Calculated properties

C12H10Cl2ZnN2O4 (P-1) / HSE06+D3 / conventional cell volume: 325.6 Å³ / number of formula units Z: 1
IrRhCo10Ni2 (Pm, monoclinic) / SevenNet-l3i5 (machine-learned potential) / conventional cell volume (Z = 1): 162.3 Å³ / volume per atom: 11.60 Å³